First-principles data

Ba$_{3}$RuO$_{6}$ (P2$_{1}$/c)
functional: r2SCAN shifted to the HSE06 gap
index of refraction at 589 nm for light polarized 6° from the c-axis: 1.75
n$_{b}$(589 nm): 2.30
refractive index at 589 nm nearly parallel to a*: 3.36

silver cobalt manganese chloride Ag2CoMnCl6 (R3)
functional: r2SCAN+U shifted to the HSE06 gap
ordinary-ray index of refraction at a wavelength of 589 nm: 1.97
refractive index along the c axis at 589 nm: 1.93

Gd(SH)$_{3}$ (P6$_{3}$/m)
functional: r2SCAN shifted to the HSE06 gap
ordinary-ray index of refraction at a wavelength of 589 nm: 2.26
refractive index along the c axis at 589 nm: 2.27

LaGdO$_{2}$Te (I4mm)
functional: r2SCAN shifted to the HSE06 gap
ordinary-ray index of refraction at a wavelength of 589 nm: 2.80
refractive index along the c axis at 589 nm: 2.52

BaCaAgF$_{7}$ (P2$_{1}$/c)
functional: r2SCAN shifted to the HSE06 gap
refractive index n at 19° from [100] (λ = 589 nm): 1.74
n$_{b}$(589 nm): 1.76
index of refraction at 589 nm for light polarized 20° from the c-axis: 1.81

C$_{16}$H$_{14}$Br$_{2}$S$_{2}$ (P1)
functional: r2SCAN+rVV10 shifted to the HSE06 gap
refractive index n at 15° from [100] (λ = 589 nm): 1.71
index of refraction at 589 nm along a principal axis tilted 49° from b: 2.01
index of refraction at 589 nm for light polarized 40° from the c-axis: 2.03

C$_{10}$H$_{10}$Br$_{6}$CuN$_{2}$ (P$\bar{1}$)
functional: r2SCAN+rVV10 shifted to the HSE06 gap
refractive index n at 49° from [100] (λ = 589 nm): 1.84
index of refraction at 589 nm for light polarized 19° from the c-axis: 1.95
index of refraction at 589 nm along a principal axis tilted 39° from b: 2.03

C$_{11}$H$_{23}$N$_{3}$OS$_{2}$ (P$\bar{1}$)
functional: r2SCAN+rVV10 shifted to the HSE06 gap
refractive index approximately perpendicular to (001) at a wavelength of 589 nm: 1.67
refractive index n at 39° from [100] (λ = 589 nm): 1.78
index of refraction at 589 nm along a principal axis tilted 35° from b: 1.84

K$_{3}$CeHo$_{2}$S$_{6}$ (C2/m)
functional: r2SCAN+rVV10 shifted to the HSE06 gap
refractive index at 589 nm normal to the ab plane: 1.99
refractive index n along [100] at λ = 589 nm: 2.09
n$_{b}$(589 nm): 2.09

CaAgSb (Pnma)
functional: r2SCAN shifted to the HSE06 gap
refractive index n along [100] at λ = 589 nm: 4.56
n$_{b}$(589 nm): 4.12
refractive index along the c axis at 589 nm: 4.98

Cl4ReSTe (I-4)
functional: r2SCAN+rVV10 shifted to the HSE06 gap
ordinary-ray index of refraction at a wavelength of 589 nm: 2.48
refractive index along the c axis at 589 nm: 2.41

YBi3Cr4O12 (Pm)
functional: r2SCAN+U shifted to the HSE06 gap
n$_{b}$(589 nm): 2.48
index of refraction at 589 nm for light polarized 17° from the c-axis: 2.49
refractive index n at 17° from [100] (λ = 589 nm): 2.50

C$_{17}$H$_{16}$AgClN$_{2}$ (P$\bar{1}$)
functional: r2SCAN+rVV10 shifted to the HSE06 gap
index of refraction at 589 nm for light polarized 39° from the c-axis: 1.75
index of refraction at 589 nm along a principal axis tilted 55° from b: 1.83
refractive index n at 36° from [100] (λ = 589 nm): 1.89

Na$_{4}$LiFeF$_{8}$ (Cmmm)
functional: r2SCAN+U shifted to the HSE06 gap
refractive index n along [100] at λ = 589 nm: 1.37
n$_{b}$(589 nm): 1.36
refractive index along the c axis at 589 nm: 1.38

Sn$_{3}$O$_{2}$F$_{2}$ (Pnma)
functional: r2SCAN+rVV10 shifted to the HSE06 gap
refractive index n along [100] at λ = 589 nm: 2.31
n$_{b}$(589 nm): 2.10
refractive index along the c axis at 589 nm: 2.20

Tl$_{2}$SnTeO$_{6}$ (P$\bar{3}$1c)
functional: r2SCAN+rVV10 shifted to the HSE06 gap
ordinary-ray index of refraction at a wavelength of 589 nm: 2.20
refractive index along the c axis at 589 nm: 2.15

ZnAl$_{2}$Br$_{8}$ (C2/m)
functional: r2SCAN+rVV10 shifted to the HSE06 gap
n$_{b}$(589 nm): 1.84
refractive index n at 31° from [100] (λ = 589 nm): 1.89
index of refraction at 589 nm for light polarized 29° from the c-axis: 1.90

KPb$_{2}$LaSe$_{4}$ (P2/m)
functional: r2SCAN+rVV10 shifted to the HSE06 gap
index of refraction at 589 nm for light polarized 53° from the c-axis: 3.15
n$_{b}$(589 nm): 3.24
refractive index n at 34° from [100] (λ = 589 nm): 3.37

Fr$_{2}$PbCl$_{4}$ (I4/mmm)
functional: r2SCAN shifted to the HSE06 gap with spin–orbit coupling
ordinary-ray index of refraction at a wavelength of 589 nm: 2.02
refractive index along the c axis at 589 nm: 1.86

CsRbFeF$_{6}$ (I$\bar{4}$m2)
functional: r2SCAN+U shifted to the HSE06 gap
ordinary-ray index of refraction at a wavelength of 589 nm: 1.61
refractive index along the c axis at 589 nm: 1.68

KOsCl6 (C2/c)
functional: r2SCAN+rVV10 shifted to the HSE06 gap
index of refraction at 589 nm for light polarized 6° from the c-axis: 2.26
n$_{b}$(589 nm): 2.38
refractive index at 589 nm nearly parallel to a*: 2.49

LiIn$_{2}$PaSe$_{4}$ (P2/m)
functional: r2SCAN+rVV10 shifted to the HSE06 gap
refractive index at 589 nm nearly parallel to a*: 3.37
n$_{b}$(589 nm): 3.59
index of refraction at 589 nm for light polarized 9° from the c-axis: 3.96

K$_{3}$Y$_{3}$TiSe$_{8}$ (R$\bar{3}$m)
functional: r2SCAN+rVV10 shifted to the HSE06 gap
ordinary-ray index of refraction at a wavelength of 589 nm: 2.90
refractive index along the c axis at 589 nm: 2.53

Ba$_{2}$MgH$_{6}$ (P$\bar{3}$m1)
functional: r2SCAN shifted to the HSE06 gap
ordinary-ray index of refraction at a wavelength of 589 nm: 2.12
refractive index along the c axis at 589 nm: 2.16

KAgCr$_{2}$O$_{7}$ (Pnma)
functional: r2SCAN shifted to the HSE06 gap
refractive index n along [100] at λ = 589 nm: 2.23
n$_{b}$(589 nm): 3.27
refractive index along the c axis at 589 nm: 2.20

Na$_{2}$SrThCl$_{8}$ (P2/m)
functional: r2SCAN+rVV10 shifted to the HSE06 gap
refractive index n at 38° from [100] (λ = 589 nm): 1.66
n$_{b}$(589 nm): 1.69
index of refraction at 589 nm for light polarized 40° from the c-axis: 1.70

Mg$_{3}$Ga$_{2}$Br$_{8}$ (C2/m)
functional: r2SCAN+rVV10 shifted to the HSE06 gap
n$_{b}$(589 nm): 1.99
refractive index along the c axis at 589 nm: 2.00
refractive index n at 589 nm for polarisation normal to (100): 2.05

As2CsO8Ta (C2/m)
functional: r2SCAN shifted to the HSE06 gap
n$_{b}$(589 nm): 1.72
refractive index n along [100] at λ = 589 nm: 1.74
refractive index at 589 nm normal to the ab plane: 1.76

Ba$_{11}$Os$_{4}$O$_{24}$ (I4$_{1}$/a)
functional: r2SCAN shifted to the HSE06 gap
ordinary-ray index of refraction at a wavelength of 589 nm: 2.35
refractive index along the c axis at 589 nm: 2.31

CdReO4Br (C2/m)
functional: r2SCAN shifted to the HSE06 gap
n$_{b}$(589 nm): 1.87
index of refraction at 589 nm for light polarized 29° from the c-axis: 1.92
refractive index n at 56° from [100] (λ = 589 nm): 1.93

Pb2IrBr8 (P-1)
functional: r2SCAN+rVV10 shifted to the HSE06 gap
index of refraction at 589 nm along a principal axis tilted 22° from b: 1.11
refractive index n at 14° from [100] (λ = 589 nm): 2.01
index of refraction at 589 nm for light polarized 37° from the c-axis: 2.15

K$_{2}$TbDyTe$_{4}$ (P2/m)
functional: r2SCAN+rVV10 shifted to the HSE06 gap
refractive index at 589 nm normal to the ab plane: 2.59
refractive index n along [100] at λ = 589 nm: 2.91
n$_{b}$(589 nm): 2.92